First-principles data

derived from HSE06, and from the study of self-trapping (r²SCAN+rVV10, with the carrier's self-interaction removed), with any spin-orbit correction gives K2SbOF5 (#8) a calculated separation of the self-trapped hole level from the CBM (any SOC correction included in the gap) of 2.01 eV.